Calculated properties

r²SCAN+SOC run on Y3AuO6 (P-1), holes finished: thermopower S with 1e+18 carriers/cm³ at room temperature = 630 μV/K, thermopower S with 1e+19 carriers/cm³ at room temperature = 433 μV/K, thermopower S with 1e+20 carriers/cm³ at room temperature = 249 μV/K, thermopower S with 1e+21 carriers/cm³ at room temperature = 112 μV/K
HSE06+SOC run on SrSnSi3O9 (P-6c2, #188), hole-type charge carriers finished: thermopower S with 1e+18 carriers/cm³ at room temperature = 706 μV/K, thermopower S with 1e+19 carriers/cm³ at room temperature = 508 μV/K, thermopower S with 1e+20 carriers/cm³ at room temperature = 310 μV/K, thermopower S with 1e+21 carriers/cm³ at room temperature = 116 μV/K
r²SCAN+SOC run on neodymium dihydroxychloride (P21/m, #11), hole-type charge carriers finished: thermopower S with 1e+18 carriers/cm³ at room temperature = 563 μV/K, thermopower S with 1e+19 carriers/cm³ at room temperature = 367 μV/K, thermopower S with 1e+20 carriers/cm³ at room temperature = 196 μV/K, thermopower S with 1e+21 carriers/cm³ at room temperature = 103 μV/K
HSE06 run on PrAgPb (P63mc, #186), hole-type charge carriers finished: thermopower S with 1e+18 carriers/cm³ at room temperature = -16 μV/K, thermopower S with 1e+19 carriers/cm³ at room temperature = -16 μV/K, thermopower S with 1e+20 carriers/cm³ at room temperature = -15 μV/K, thermopower S with 1e+21 carriers/cm³ at room temperature = 8 μV/K